compound & space group & method & result \\
\hline
Ni6InAs & P4/mmm & r2SCAN & nearest neighbours (Ni–As) 2.48 Å; nearest neighbours (Ni–Ni) 2.48 Å; nearest neighbours (Ni–In) 2.56 Å \\
Ni2CoV3(PO4)6 & P1 & r²SCAN+U & nearest neighbours (P–O) 1.48 Å; nearest neighbours (V–O) 1.84 Å; nearest neighbours (Co–O) 1.97 Å; nearest neighbours (Ni–O) 2.08 Å \\
Cs3KSe4 & Immm & r²SCAN+rVV10 & nearest neighbours (Se–Se) 2.39 Å; nearest neighbours (K–Se) 3.16 Å; nearest neighbours (Cs–Se) 3.61 Å \\
Pr2Te4O11 & C2/c & r2SCAN & nearest neighbours (Te–O) 1.84 Å; nearest neighbours (Pr–O) 2.40 Å \\
Tl3HSe2O8 & C2/m & r2SCAN & nearest neighbours (H–O) 1.21 Å; nearest neighbours (Se–O) 1.63 Å; nearest neighbours (Tl–O) 2.85 Å \\
Y2Mg2Ru & I4/mmm & r2SCAN & nearest neighbours (Y–Ru) 2.93 Å; nearest neighbours (Mg–Mg) 3.07 Å \\
CsKGeSe2S & C2/m & r²SCAN+rVV10 & nearest neighbours (Ge–Se) 2.29 Å; nearest neighbours (Ge–S) 2.31 Å; nearest neighbours (K–Se) 3.26 Å; nearest neighbours (Cs–Se) 3.58 Å \\
CsAc(SeO3)2 & C2/c & r2SCAN & nearest neighbours (Se–O) 1.69 Å; nearest neighbours (Ac–O) 2.56 Å; nearest neighbours (Cs–O) 3.02 Å \\